C₃₂H₂₈Co₃N₆O₁₀ (P-1, no. 2) by r2SCAN+rVV10 shifted to the HSE06 gap => static index of refraction (electronic only) 1.73, high-frequency dielectric constant 3.00, n(589 nm) 1.77, Δn(λ → ∞) 0.212, Δn at 589 nm 0.251, Abbe number V_d 22
Mg₃₀ZnFeO₃₂ (P4/mmm, no. 123) by r2SCAN+U shifted to the HSE06 gap => static index of refraction (electronic only) 1.73, high-frequency dielectric constant 3.01, n(589 nm) 1.75, Δn(λ → ∞) 0.004, Δn at 589 nm 0.005, Abbe number V_d 55
Mn₆OF₁₁ (C2, no. 5) by r2SCAN+U shifted to the HSE06 gap => static index of refraction (electronic only) 1.75, high-frequency dielectric constant 3.07, Δn(λ → ∞) 0.318, Δn at 589 nm 2.101, direct absorption onset at α = 1 μm⁻¹ 1.42 eV
KNaIn₂Cl₈ (I-4, no. 82) by r2SCAN+rVV10 shifted to the HSE06 gap => static index of refraction (electronic only) 1.72, high-frequency dielectric constant 2.95, n(589 nm) 1.74, Δn(λ → ∞) 0.024, Δn at 589 nm 0.027, Abbe number V_d 36
RbMnVI₆ (C2, no. 5) by r2SCAN+U+rVV10 shifted to the HSE06 gap => static index of refraction (electronic only) 2.06, high-frequency dielectric constant 4.23, n(589 nm) 2.09, Δn(λ → ∞) 0.096, Δn at 589 nm 0.199, direct absorption onset at α = 1 μm⁻¹ 1.76 eV
Mn3FeSn2(PO4)6 (P1) by r2SCAN+U shifted to the HSE06 gap => static index of refraction (electronic only) 1.94, high-frequency dielectric constant 3.75, n(589 nm) 1.34, Δn(λ → ∞) 0.239, Δn at 589 nm 0.809, direct absorption onset at α = 1 μm⁻¹ 1.53 eV
Rb₂NaEuCl₆ (Fm-3m, no. 225) by r2SCAN+rVV10 shifted to the HSE06 gap => static index of refraction (electronic only) 1.64, high-frequency dielectric constant 2.68, n(589 nm) 1.69, direct absorption onset at α = 1 μm⁻¹ 2.67 eV, calculated optical absorption onset relative to E_g 0.09 eV
CuMgF₅ (P2₁/c, no. 14) by r2SCAN shifted to the HSE06 gap => static index of refraction (electronic only) 1.65, high-frequency dielectric constant 2.72, n(589 nm) 1.71, Δn(λ → ∞) 0.062, Δn at 589 nm 0.085, Abbe number V_d 14